DFT results

| formula | symmetry | case | functional | remark | result |
|---|---|---|---|---|---|
| Sr2TiO3F2 | P4/nmm | praseodymium-on-strontium substitution (Pr_Sr), Wyckoff position 2c at (0.25, 0.25, 0.4), growth conditions giving the defect its lowest formation energy | r2SCAN with HSE06 band edges | further charges may be stable | formation energy at the VBM for charge state +1 -2.95 eV |
| 2H-tin disulfide | P-3m1 | tin on the sulfur site (Sn_S), under the most favorable growth conditions for the defect | r2SCAN+rVV10 with HSE06 band edges | further charges may be stable | formation energy at the VBM for charge state +4 -4.14 eV; formation energy at the VBM for charge state +3 -2.64 eV; formation energy at the VBM for charge state +2 -1.21 eV; formation energy at the VBM for charge state +1 0.64 eV; formation energy at the VBM for charge state 0 2.31 eV; formation energy at the VBM for charge state -1 4.58 eV |
| Ag2PO3F | C2/c | N on O's site, site 8f at 0.18 0.34 0.32, in the growth that favours it most | r2SCAN with HSE06 band edges | further charges may be stable | formation energy at the VBM for charge state 0 3.80 eV; formation energy at the VBM for charge state -1 5.34 eV |
| strontium thiocyanate (Sr(SCN)2) | C2/c | sulfur on the nitrogen site (S_N), chemical potential limit: equilibrium with host decomposition phases | r2SCAN with HSE06 band edges | - | formation energy at the VBM for charge state +1 -0.25 eV; formation energy at the VBM for charge state 0 2.06 eV; formation energy at the VBM for charge state -1 5.35 eV; formation energy at the VBM for charge state -2 8.78 eV; formation energy at the VBM for charge state -3 13.68 eV |
| wurtzite AlN | P63mc | interstitial Na, in the growth that favours it most | r2SCAN with HSE06 band edges | further charges may be stable | formation energy at the VBM for charge state +1 1.81 eV |
| CuCdGaS3 | Cm | Cd on Cu's site, in the growth that favours it most | r2SCAN with HSE06 band edges | - | formation energy at the VBM for charge state +1 -0.55 eV; formation energy at the VBM for charge state 0 0.84 eV |
| C20H14N2O2 | P-1 | S on O's site, site 2i at 0.41 0.47 0.73, in equilibrium with the phases into which the crystal would decompose | r2SCAN+rVV10 with HSE06 band edges | - | formation energy at the VBM for charge state 0 0.49 eV |
| Cu2TiTe3 | C2/m | titanium self-interstitial (Ti_i), under the most favorable growth conditions for the defect | r2SCAN with HSE06 band edges | further charges may be stable | formation energy at the VBM for charge state +3 0.86 eV; formation energy at the VBM for charge state +2 0.68 eV; formation energy at the VBM for charge state +1 0.81 eV; formation energy at the VBM for charge state 0 1.07 eV |